Calculated properties

1. GeIn2S4 [C2/m], (100)-oriented surface, terminated by half a plane of Ge, with S beneath, from the bulk band edges: HSE06 surface ionization energy 5.28 eV
2. CuC6N2H4SCl [Ima2]: r²SCAN+rVV10 mean electron mass 3.20 electron masses